Calculated properties

- francium silver aluminum fluoride Fr2AgAlF6 (Fm-3m, no. 225): r²SCAN energy above hull 0.0 meV/atom, density 6.74 g/cm³, formation energy with spin-orbit coupling -3.007 eV/atom